GFN1-xTB (tight binding) predicts that zinc-blende aluminum phosphide has a volume of the unit cell (8 atoms) of 171.8 Å³ and a volume per atom of 21.48 Å³.